Computed values

| compound | space group | system | method | remark | calculated bandgap energy [eV] | expt. |
|---|---|---|---|---|---|---|
| Fe2InO4 | Cm | - | HSE06 | - | 0.65 | - |
| Cs6WP4 | P63mc, #186 | - | HSE06 | - | 1.09 | - |
| SmHoBr3 | C2/m, #12 | - | r²SCAN+rVV10 | 4f levels left out | 0.74 | - |
| Ca3Ag3Al | C2/m, #12 | - | r2SCAN | - | 0.00 | - |
| Zr2TiNbN4 | P4mm | - | HSE06 | - | 0.00 | - |
| KCaPS4 | P21/m | - | r²SCAN+rVV10 | - | 3.00 | - |
| ordered Mg0.5Hg0.5Se | P3m1, #156 | lattice fixed to that of MgHgS2 | DD-RSH-CAM | - | 1.70 | - |
| CaCuO2 | Cmmm, #65 | at p = 16 GPa | r2SCAN | - | 0.00 | CaCuO2 (P4/mmm) at ambient pressure: band gap = 1.5 eV |
| ordered Mg0.2Zn0.8Se0.6Te0.4 | Cm, #8 | - | HSE06 | - | 2.17 | - |
| Ir3Co | Imm2, #44 | 120° spiral spin structure | r2SCAN | - | 0.00 | - |
| CaRuZn2 | P4/mmm, #123 | - | PBEsol+DMFT | - | 0.00 | - |
| BaSrCaWO6 | Cm, #8 | - | HSE06 | - | 4.50 | - |